compound, symmetry, functional, remark, result
AlGaSb2, P-4m2, r²SCAN, -, unit-cell volume 116.9 Å³; number of formula units Z 1
SbTe3, Cmcm, BEEF-vdW, -, unit-cell volume 544.7 Å³; number of formula units Z 4
TaW, Pm-3m, PBEsol, -, unit-cell volume 33.03 Å³; number of formula units Z 1
Ca4O2TeSe, Amm2, SG4, -, unit-cell volume 354.0 Å³; number of formula units Z 2
Sc2InAl3Cu3O12, Cm, PBEsol, -, unit-cell volume (42 atoms) 455.4 Å³
BeSiP2, I-42d, HSE06+D3, -, unit-cell volume 256.0 Å³; number of formula units Z 4
delafossite copper aluminum oxide, R-3m, revPBE, -, unit-cell volume (hexagonal axes) 126.9 Å³; number of formula units Z 3
Rh2Sb, Fm-3m, r²SCAN, -, unit-cell volume 215.6 Å³; number of atoms in the cell 12
ordered AlAs0.125P0.125Sb0.75, Amm2, PET-OMat-S (machine-learned potential), -, unit-cell volume 895.4 Å³; number of atoms in the cell 32
Re3FeAs10, P-1, PBE, -, unit-cell volume (Z = 2) 514.1 Å³
VMo2S5Se, P3m1, vdW-DF2, -, unit-cell volume (Z = 1) 183.0 Å³
orthorhombic zinc germanium nitride, -, PBE, -, unit-cell volume 188.4 Å³; number of formula units Z 4
PbF3, Cmme, r2SCAN+rVV10, -, unit-cell volume 455.7 Å³; number of formula units Z 8
BeHgZnS3, Imm2, r²SCAN, -, unit-cell volume (12 atoms) 234.8 Å³
Ba4YPu3O12, Im-3m, r²SCAN, -, unit-cell volume 666.8 Å³; number of atoms in the cell 40
AgAu3Pb, C2/c, LDA, -, unit-cell volume (Z = 4) 370.6 Å³
Sc5PdSi4, P4/mmm, vdW-DF2, -, unit-cell volume 190.8 Å³; number of formula units Z 1
Ag3Bi, Pmmn, MACE-MPA-0 (machine-learned potential), -, unit-cell volume (8 atoms) 171.6 Å³; volume per atom 21.46 Å³
Cu3AsS4, Pmm2, PBEsol, doubtful: it relaxed to a cell whose proportions differ from the given one's by over 8%, unit-cell volume (Z = 1) 144.6 Å³
Ti4AuAlC2, P-6m2, r²SCAN, -, unit-cell volume (Z = 1) 110.8 Å³
SiGe, Cm, PBEsol, -, unit-cell volume 343.2 Å³; number of formula units Z 8
Ti3CoPd2, P4/mmm, PBEsol, -, unit-cell volume (6 atoms) 85.18 Å³
Sc15InW16N48, R3, r2SCANh, -, unit-cell volume (hexagonal axes) 2767 Å³; number of formula units Z 3
ThIrSn, P-62m, r²SCAN, -, unit-cell volume (Z = 3) 204.3 Å³; volume per atom 22.70 Å³
Ag2TiO3, C2/c, r²SCAN, -, unit-cell volume 638.4 Å³; number of formula units Z 8
CsKSe, P63/mmc, r2SCAN+rVV10, -, unit-cell volume (6 atoms) 210.8 Å³
Pt, Fm-3m, PET-OMat-S (machine-learned potential), -, unit-cell volume (4 atoms) 62.51 Å³
Mg2Ga, P-62c, OFR2, -, unit-cell volume 346.6 Å³; number of atoms in the cell 18
Sb2OS2, Cmc21, BEEF-vdW, -, unit-cell volume 450.0 Å³; number of atoms in the cell 20
HgSb2F8, C2/m, r²SCAN, -, unit-cell volume 358.0 Å³; number of formula units Z 2
tetragonal Ruddlesden-Popper Sr3Hf2O7, I4/mmm, r²SCAN, -, unit-cell volume (Z = 2) 352.7 Å³; volume per atom 14.70 Å³
CsRbCu4V2S8, Pm, PBEsol, -, unit-cell volume (16 atoms) 362.2 Å³